DFT results

Crystal; Space group; Case; Theory; Work of adhesion to MgO(001) by r2SCAN [J/m²]; Wetting ratio with MgO(001) by r2SCAN
CoNi; Pmma; partner: MgO(001), face: (0 1 0); r2SCAN meta-GGA; 1.60; 0.30